According to PBE, L12 PtFe3 (Pm-3m) has a volume of the conventional unit cell (Z = 1) of 52.48 Å³.

At the r2SCAN level, Au7ZnIn2Sb2 (gold zinc indium antimonide) (#139) shows a volume of the conventional unit cell of 530.9 Å³ and a number of formula units Z of 2.

At the r2SCAN+rVV10 level, Ca2SiSe4 (#40) shows a volume of the conventional unit cell of 716.2 Å³, a number of formula units Z of 4 and a volume per atom of 25.58 Å³.

According to r2SCAN, Rb2RhNp3O12 (P-1) has a volume of the conventional unit cell (Z = 1) of 312.3 Å³.